SrCuTiH6 (F-43m); DFT-PBEsol (remark: another spin order may be lower); magnetic moment 1.05 μB/formula unit
Y2Zr2N3 (R-3m); DFT (r2SCAN) (remark: the magnetic order is undecided); magnetic moment per formula unit 0.30 μB
BaFe2P2 (I4/mmm); DFT (r2SCAN); total magnetic moment 0.00 μB per formula unit
BrLa2N (R-3m); r2SCAN+rVV10; net moment 0.00 μB/formula unit
Al3Co4Ir4Rh (P2/m); DFT-PBEsol (remark: another spin order may be lower); total magnetic moment 3.41 μB/formula unit
Ge2LaMn2 (I4/mmm); AM05 (remark: other calculations of this phase find no net moment); total spin moment 3.78 μB/formula unit
BrLaO (Cmcm); r2SCAN+D4; magnetic moment per formula unit 0.00 μB
InO2Rb (I-42d); DFT (r2SCAN); magnetic moment per formula unit 0.00 μB
Ba2Mn2O8Sr (R-3m); TASK (remark: another spin order may be lower); total spin moment per formula unit 4.00 μB
Bi4Pd3Rh2 (Amm2); r2SCAN+rVV10; net magnetic moment 0.00 μB per formula unit
LiNNi (Pmc21); DFT (r2SCAN); net magnetic moment 0.00 μB/formula unit
Ba2AlSbO6 (Fm-3m); r2SCANh; total magnetic moment per formula unit 0.00 μB
DyO4V (I41/amd); DFT-PBEsol (remark: 4f moments left out); net magnetic moment per formula unit 0.00 μB
F8TaY (P21); HSE06+D3; net magnetic moment 0.00 μB per formula unit
Ni3In (P63/mmc); hybrid DFT (HSE06) (remark: other calculations of this phase find no net moment); net magnetic moment 1.57 μB per formula unit
Al8AuCo2CuMn4 (Fmmm); DFT-PBE (remark: another spin order may be lower); total spin moment 8.59 μB/formula unit